Simulation summary

1. TiV2Ta3Ge3 in Amm2, #38: DFT-r2SCAN unit cell volume 282.5 Å³, number of formula units Z 2
2. HfSnO4 in P2_12_12, #18: DFT (LDA) (remark: doubtful: it relaxed to a cell whose proportions differ from the given one's by over 8%) cell volume 134.8 Å³, number of formula units Z 2
3. La3Ni2Si2B12 in I4/mmm, #139: DFT-r2SCAN cell volume 445.0 Å³, number of formula units Z 2, volume per atom 11.71 Å³
4. TiRh5 in Cmmm: DFT-PBEsol volume of the unit cell (Z = 2) 164.0 Å³